Simulation summary

CrRu3Si2 (P-3m1), (10-13) surface | DFT-r2SCAN | surface energy per unit area 2.47 J/m^2
ThTa2O7 (C2/m, monoclinic), (20-1) surface | r2SCAN+rVV10 | surface energy per unit area 1.13 J/m^2
HoIrIn (P-62m, hexagonal), (10-10) surface, Ho-terminated, with Ir beneath | DFT-r2SCAN | surface energy per unit area 1.41 J/m^2
PbZrF6 (Cmme), (110) surface, 6.2 Å film | PET-OMat-S (machine-learned potential) | surface energy per unit area 0.24 J/m^2
Sc2BiS (R-3m), (10-14) surface | DFT-r2SCAN | surface energy per unit area 0.45 J/m^2
Rb4KF5 (I4/mmm, tetragonal), (100) surface, film thickness 7.9 Å | DFT-HSE06 | surface energy per unit area 0.33 J/m^2
ZrTa2Pd9 (I4/mmm, tetragonal), (118) surface | DFT-r2SCAN | surface energy per unit area 2.05 J/m^2
Hf10CuC8S4 (P2/m, monoclinic), (001) surface | DFT-r2SCAN | surface energy per unit area 0.45 J/m^2
In2GaP2Sb (Cm, monoclinic), (010) surface, film thickness 4.2 Å | DFT-PBEsol | surface energy per unit area 0.47 J/m^2
SrIr4B4 (P42/n, tetragonal), (100) surface | DFT-r2SCAN | surface energy per unit area 1.51 J/m^2
Ba3TlN (C2/m, monoclinic), (100) surface | DFT-r2SCAN | surface energy per unit area 0.32 J/m^2
Y2CuAl3 (P63/mmc, hexagonal), (20-21) surface | DFT-r2SCAN | surface energy per unit area 1.37 J/m^2
SrTmCuFeO5 (P4mm), (102) surface | r2SCAN+U | surface energy per unit area 1.10 J/m^2
Cs2RbAsTe3 (C2/c), (11-3) surface | r2SCAN+rVV10 | surface energy per unit area 0.30 J/m^2
SrAg2SiSe4 (I222, orthorhombic), (010) surface, terminated by 2 Se, with SrAg2Si beneath | r2SCAN+rVV10 | surface energy per unit area 0.40 J/m^2
BaNi2Al9 (P6/mmm, hexagonal), (20-21) surface, without spin polarization | DFT-r2SCAN | surface energy per unit area 0.99 J/m^2